{"compound": "orthorhombic Bi2GeO5", "space_group": "Cmc2_1", "method": "r²SCAN", "M_tot per f.u. [μ_B]": 0.00}
{"compound": "monoclinic Co2PdPt2", "space_group": "C2/m", "method": "GGA-PBEsol", "M_tot per f.u. [μ_B]": 4.81}
{"compound": "orthorhombic EuMg2Au", "space_group": "Cmcm", "method": "HSE", "remark": "another spin order may be lower", "M_tot per f.u. [μ_B]": 7.15}
{"compound": "trigonal AcFeO6Br", "space_group": "P312", "method": "HSE", "remark": "another spin order may be lower", "M_tot per f.u. [μ_B]": 2.00}
{"compound": "MgPd2Ga", "space_group": "Fm-3m", "method": "r²SCAN", "M_tot per f.u. [μ_B]": 0.00}
{"compound": "Cu10Mn2S7", "space_group": "Cc", "method": "r²SCAN", "M_tot per f.u. [μ_B]": 0.00}
{"compound": "monoclinic Ta3GaSi5", "space_group": "C2", "method": "r²SCAN", "M_tot per f.u. [μ_B]": 0.00}
{"compound": "TaNbB", "space_group": "Cmcm", "method": "r²SCAN", "M_tot per f.u. [μ_B]": 0.00}